1. TaReNiB2 in Imm2: DFT (PBEsol) formation energy per atom -0.61 eV atom⁻¹
2. CsUTiTe5 in Pmma, #51: r2SCAN+rVV10 largest sphere-integrated spin magnetisation 2.28 μ_B
3. CoPdAgIn in Pmmm: DFT (r2SCAN) lowest zone-centre optic mode frequency (negative when imaginary) 93.11 cm-1
4. Hf2NbCo2 in Immm, #71: DFT (r2SCAN) C11 238 GPa, C12 164 GPa, C13 124 GPa, C22 266 GPa, C23 107 GPa, C33 248 GPa
5. Bi3ScSe6 in P21/m, #11: r2SCAN and r2SCAN+rVV10 maximum polar LO phonon wavenumber 230 cm-1
6. BiCrO4Cl in C2/m, #12: DFT (r2SCAN) hole effective mass mh* at 3° to the [101] axis 1.3 m_e, hole effective mass at 20 degrees from the crystallographic c direction 5.7 m_e, effective mass of holes in the b direction 6.7 m_e
7. CuAg3 in P4/nmm, #129: DFT (r2SCAN) bulk modulus B 113 GPa
8. Cs2HBO2 in Cmc21, #36: DFT (r2SCAN) conduction-band effective mass along b 1.1 m_e, electron effective mass along c 1.6 m_e, electron effective mass along [100] 2.3 m_e
9. amorphous 52.7Al2O3·35.1SiO2·12.2CaO: r2SCAN+rVV10 (remark: a learned potential made the glass; this method failed its lab check; its conductivities tend to be low) Allen–Feldman κ at 100 K 0.504 W/m-K, Allen–Feldman κ at 150 K 0.767 W/m-K, Allen–Feldman κ at 200 K 0.963 W/m-K, Allen–Feldman κ at 250 K 1.11 W/m-K, Allen–Feldman κ at 400 K 1.35 W/m-K, Allen–Feldman κ at 500 K 1.43 W/m-K
10. GaCl (gallium monochloride) in Cmcm, #63, uniaxially strained by +0.8% along [001]: PET-OMat-S+D3(BJ) (machine-learned potential) (remark: doubtful: it relaxed to a cell whose proportions differ from the given one's by over 8%) lowest zone-centre optic mode frequency (negative when imaginary) 63.31 cm-1
11. Cs2TaSeBr5 in I4mm: r2SCAN+rVV10 magnitude of the Ta quadrupole coupling constant 1550 MHz, position of the highest-frequency peak in the tantalum NQR spectrum 332 MHz, main component Vzz of the EFG tensor at Se -12.5 ×10²¹ V/m², electric field gradient asymmetry η at the selenium nucleus 0.00
12. TiIr2Al in Fm-3m, #225: PET-OMat-S (machine-learned potential) cell volume per atom 14.5 A^3/atom